DFT results

At the PET-OMat-S (machine-learned potential) level, trigonal Ga₃BN₂P₂ (space group #156) shows a unit cell volume (Z = 1) of 111.6 Å³. At the DFT-PBEsol level, orthorhombic CrAu₂ (space group #69) shows a unit cell volume (12 atoms) of 190.9 Å³. According to WC, hexagonal NaIBr₂ (space group #194) has a conventional cell volume (8 atoms) of 304.1 Å³. According to r2SCAN+rVV10, tetragonal Cs₂Cd₂AsI₃ (space group #115) has a unit cell volume (Z = 1) of 317.5 Å³. According to PET-OMat-S (machine-learned potential), monoclinic Ta₂TiVB₄ (space group #10) has a unit cell volume of 91.27 Å³ and a number of atoms in the cell of 8. According to SevenNet-0 (machine-learned potential), monoclinic Mo₂WIr₃AlGe₂ (space group #6) has a conventional cell volume (9 atoms) of 139.7 Å³. At the HSE06+D3(BJ) level, monoclinic Ti₃S₅Se (space group #8) shows a volume of the unit cell (18 atoms) of 329.6 Å³ and a volume per atom of 18.31 Å³. At the DFT-r2SCAN level, tetragonal CuGaTe₂ (space group #141) shows a unit cell volume (Z = 4) of 362.1 Å³. According to DFT-r2SCAN, tetragonal KCuInGaTe₄ (space group #82) has a conventional cell volume of 537.3 Å³, a number of formula units Z of 2 and a volume per atom of 33.58 Å³. According to DFT-HSE06, rhombohedral Ga₃B₂NAs₄ (space group #160) has a unit cell volume (hexagonal axes, 30 atoms) of 498.9 Å³. At the DFT-PBE level, TiVO4 (space group P21/m) shows a cell volume of 197.0 Å³, a number of formula units Z of 2 and a volume per atom of 16.42 Å³. According to DFT-PBE, orthorhombic Sn₃SiO₈ (space group #65) has a unit cell volume (24 atoms) of 271.1 Å³.